First-principles data

When InGaSTe (space group P-3m1) is calculated with rVV10, the volume of the conventional unit cell is 234.3 Å³ and the number of formula units Z is 2.
When LiAl2Pt3Pd6 (space group C2/m) is calculated with r²SCAN+SOC, the volume of the conventional unit cell (Z = 2) is 347.5 Å³.
We ran PBE on palladium ditelluride (space group P-3m1) and found that its volume of the conventional unit cell (Z = 1) is 76.99 Å³ and its volume per atom is 25.66 Å³.
When SrAgBiS3 (space group P21/m) is calculated with SevenNet-0+D3(BJ) (machine-learned potential), the volume of the conventional unit cell (Z = 2) is 286.1 Å³ and the volume per atom is 23.84 Å³.
When Hg2OTe (space group Cm) is calculated with r2SCAN, the volume of the conventional unit cell (16 atoms) is 394.8 Å³.
When Ca2Zn4B4ON (space group Cmmm) is calculated with HSE06, the volume of the conventional unit cell is 297.5 Å³ and the number of atoms in the cell is 24.
When Ge2Si5C5 (space group Cm) is calculated with SevenNet-0 (machine-learned potential), the volume of the conventional unit cell is 347.5 Å³ and the number of formula units Z is 2.
We ran r2SCAN on UAsTe (space group P4/nmm) and found that its volume of the conventional unit cell (Z = 2) is 156.8 Å³.
We ran r2SCAN on Sn2SiGeS4Se4 (space group C2) and found that its volume of the conventional unit cell is 671.0 Å³ and its number of atoms in the cell is 24.
When zinc cyanamide (space group I-4m2) is calculated with r2SCAN, the volume of the conventional unit cell (Z = 2) is 103.9 Å³.
We ran r²SCAN+U on La2Ti2O3Te2 (space group I4/mmm) and found that its volume of the conventional unit cell is 364.0 Å³, its number of formula units Z is 2 and its volume per atom is 20.22 Å³.
When C3NH5Br (space group P-1) is calculated with r²SCAN+D3(BJ), the volume of the conventional unit cell (20 atoms) is 210.2 Å³ and the volume per atom is 10.51 Å³.
We ran r²SCAN+U on Tl2Mo4O13 (space group P63) and found that its volume of the conventional unit cell is 663.9 Å³ and its number of atoms in the cell is 38.
When CuPS (space group Pnma) is calculated with r²SCANh, the volume of the conventional unit cell is 207.5 Å³ and the number of atoms in the cell is 12.
We ran r²SCAN+D3(BJ)-ATM on Hg4Se3Te (space group Amm2) and found that its volume of the conventional unit cell is 489.7 Å³, its number of atoms in the cell is 16 and its volume per atom is 30.61 Å³.
When TaRu (space group Cmmm) is calculated with r²SCAN+SOC, the volume of the conventional unit cell (8 atoms) is 125.8 Å³.